P (P-3m1) (at 300 K) was studied in r2SCAN+rVV10, where its cubic forces at classical thermal displacements percent of harmonic equals 14, its four phonon percent of heat carrying phonons scattering equals 13 and its tunnelling percent of conductivity equals 0.00.

rhombohedral MgPtSc2O6 (R-3) (at T = 300 K) was studied in r²SCAN, where its cubic forces at classical thermal displacements percent of harmonic equals 14, its four phonon percent of heat carrying phonons scattering equals 3 and its tunnelling percent of conductivity equals 3.

orthorhombic Mg8B5N10I (Imma) (at T = 600 K) was studied in r²SCAN, where its cubic forces at classical thermal displacements percent of harmonic equals 23, its four phonon percent of heat carrying phonons scattering equals 17 and its tunnelling percent of conductivity equals 20.

monoclinic BiScSe3 (P2_1/m) (at T = 300 K) was studied in r2SCAN+rVV10, where its cubic forces at classical thermal displacements percent of harmonic equals 20, its four phonon percent of heat carrying phonons scattering equals 9 and its tunnelling percent of conductivity equals 7.

rhombohedral Sr3GaRhO6 (R-3c) (at T = 300 K) was studied in r²SCAN, where its cubic forces at classical thermal displacements percent of harmonic equals 15, its four phonon percent of heat carrying phonons scattering equals 9 and its tunnelling percent of conductivity equals 21.

Within r²SCAN, rhombohedral Al6C3N2 (R-3m) (at T = 300 K) is found to have a cubic forces at classical thermal displacements percent of harmonic of 13, a four phonon percent of heat carrying phonons scattering of 3 and a tunnelling percent of conductivity of 1.

Within r²SCAN, YTiSbO6 (P312) (at 600 K) is found to have a cubic forces at classical thermal displacements percent of harmonic of 21, a four phonon percent of heat carrying phonons scattering of 7 and a tunnelling percent of conductivity of 11.

Within r²SCAN, ZnS (P63mc) (at 300 K) is found to have a cubic forces at classical thermal displacements percent of harmonic of 20, a four phonon percent of heat carrying phonons scattering of 18 and a tunnelling percent of conductivity of 2.

Within r²SCAN, hexagonal NaNbSe2 (P6_3/mmc) (at T = 300 K) is found to have a cubic forces at classical thermal displacements percent of harmonic of 16, a four phonon percent of heat carrying phonons scattering of 8 and a tunnelling percent of conductivity of 1.

Within r2SCAN+rVV10, SiTeS (P21/c) (at 300 K) is found to have a cubic forces at classical thermal displacements percent of harmonic of 17, a four phonon percent of heat carrying phonons scattering of 16 and a tunnelling percent of conductivity of 3.

monoclinic Sr2Zr3O8 (C2/m) (at T = 300 K) was studied in r²SCAN, where its cubic forces at classical thermal displacements percent of harmonic equals 15, its four phonon percent of heat carrying phonons scattering equals 4 and its tunnelling percent of conductivity equals 5.

Within r²SCAN, monoclinic zinc iodate (P2_1) (at T = 300 K) is found to have a cubic forces at classical thermal displacements percent of harmonic of 16, a four phonon percent of heat carrying phonons scattering of 10 and a tunnelling percent of conductivity of 19.

Within r²SCAN, orthorhombic yttrium orthoaluminate (Pnma) (at T = 600 K) is found to have a cubic forces at classical thermal displacements percent of harmonic of 16, a four phonon percent of heat carrying phonons scattering of 7 and a tunnelling percent of conductivity of 17.

ZnPtO3 (R-3) (at 300 K) was studied in r²SCAN, where its cubic forces at classical thermal displacements percent of harmonic equals 13, its four phonon percent of heat carrying phonons scattering equals 10 and its tunnelling percent of conductivity equals 2.

Within r²SCAN, tetragonal ZnInAlS4 (I-4) (at T = 300 K) is found to have a cubic forces at classical thermal displacements percent of harmonic of 18, a four phonon percent of heat carrying phonons scattering of 9 and a tunnelling percent of conductivity of 1.

Within r²SCAN, rhombohedral NaZnHSe (R-3m) (at T = 300 K) is found to have a cubic forces at classical thermal displacements percent of harmonic of 27.

NASICON-type RbTi2(PO4)3 (at T = 600 K) was studied in r²SCAN, where its cubic forces at classical thermal displacements percent of harmonic equals 19, its four phonon percent of heat carrying phonons scattering equals 30 and its tunnelling percent of conductivity equals 63.

Within r2SCAN+U, monoclinic KV(SO4)2 (C2/m) (at T = 300 K) is found to have a cubic forces at classical thermal displacements percent of harmonic of 14.

phenakite (beryllium silicate) (at T = 300 K) was studied in r²SCAN, where its cubic forces at classical thermal displacements percent of harmonic equals 12, its four phonon percent of heat carrying phonons scattering equals 2 and its tunnelling percent of conductivity equals 1.

orthorhombic copper cadmium germanium selenide (Pmn2_1) (at T = 300 K) was studied in r²SCAN, where its cubic forces at classical thermal displacements percent of harmonic equals 23, its four phonon percent of heat carrying phonons scattering equals 16 and its tunnelling percent of conductivity equals 3.

t-lanthanum vanadate (at T = 600 K) was studied in r²SCAN, where its cubic forces at classical thermal displacements percent of harmonic equals 20, its four phonon percent of heat carrying phonons scattering equals 14 and its tunnelling percent of conductivity equals 11.

tetragonal GaCrGeO6 (P4_2nm) (at T = 600 K) was studied in r2SCAN+U, where its cubic forces at classical thermal displacements percent of harmonic equals 20, its four phonon percent of heat carrying phonons scattering equals 9 and its tunnelling percent of conductivity equals 19.

hexagonal LaHICl (P6_3mc) (at T = 600 K) was studied in r2SCAN+rVV10, where its cubic forces at classical thermal displacements percent of harmonic equals 29, its four phonon percent of heat carrying phonons scattering equals 12 and its tunnelling percent of conductivity equals 3.

monoclinic YGeF7 (P2_1) (at T = 300 K) was studied in r²SCAN, where its cubic forces at classical thermal displacements percent of harmonic equals 16, its four phonon percent of heat carrying phonons scattering equals 25 and its tunnelling percent of conductivity equals 25.

Within r²SCAN, orthorhombic La3BS6 (Cmc2_1) (at T = 300 K) is found to have a cubic forces at classical thermal displacements percent of harmonic of 18, a four phonon percent of heat carrying phonons scattering of 5 and a tunnelling percent of conductivity of 8.

Within r²SCAN, monoclinic BaAs2O6 (C2/c) (at T = 600 K) is found to have a cubic forces at classical thermal displacements percent of harmonic of 19, a four phonon percent of heat carrying phonons scattering of 14 and a tunnelling percent of conductivity of 19.

Within r²SCAN, Mn2GeS4 (Pnma) (at 300 K) is found to have a cubic forces at classical thermal displacements percent of harmonic of 19, a four phonon percent of heat carrying phonons scattering of 9 and a tunnelling percent of conductivity of 12.

Within r²SCAN, orthorhombic magnesium diselenite (Pbcn) (at T = 600 K) is found to have a cubic forces at classical thermal displacements percent of harmonic of 22, a four phonon percent of heat carrying phonons scattering of 21 and a tunnelling percent of conductivity of 32.

Within r²SCAN, delta-Ni2Al3 (at T = 600 K) is found to have a cubic forces at classical thermal displacements percent of harmonic of 22, a four phonon percent of heat carrying phonons scattering of 7 and a tunnelling percent of conductivity of 3.

tetragonal MgZn3Te4 (I-42m) (at T = 300 K) was studied in r2SCAN+rVV10, where its cubic forces at classical thermal displacements percent of harmonic equals 22, its four phonon percent of heat carrying phonons scattering equals 21 and its tunnelling percent of conductivity equals 1.

Within r²SCAN, LiB(OH)4 (Pbca) (at 300 K) is found to have a cubic forces at classical thermal displacements percent of harmonic of 16.

RuP2O7 (P-1) (at 300 K) was studied in r²SCAN, where its cubic forces at classical thermal displacements percent of harmonic equals 13, its four phonon percent of heat carrying phonons scattering equals 16 and its tunnelling percent of conductivity equals 4.